Calculated properties

At the HSE06+SOC level, electrons in α-Sr2V2O7 (P-1) (remark: The electrons are so heavy that they may hop rather than move in bands, which the calculation assumes) shows a Seebeck coefficient at 600 K (doping 1e+18 per cm³) of -775 μV/K, a Seebeck coefficient at 600 K (doping 1e+19 per cm³) of -577 μV/K, a Seebeck coefficient at 600 K (doping 1e+20 per cm³) of -378 μV/K and a Seebeck coefficient at 600 K (doping 1e+21 per cm³) of -181 μV/K.
At the r2SCAN+SOC level, holes in AlVO4 (C2221) shows a highest power factor over relaxation time (300 K) of 39 ×10¹⁰ W/(m K² s), a highest power factor over relaxation time (600 K) of 59 ×10¹⁰ W/(m K² s) and a highest power factor over relaxation time (900 K) of 64 ×10¹⁰ W/(m K² s).